With r2SCAN, we obtain for the (112) surface of Fe5IrSi2 in P-4m2 a γ_surf of 2.10 J/m^2.
With HSE06, we obtain for a (100)-oriented LaRuGe surface in P4/nmm, tetragonal (film thickness 8.6 Å) (remark: doubtful: it includes the strain energy of another functional's geometry) a γ_surf of 1.21 J/m^2.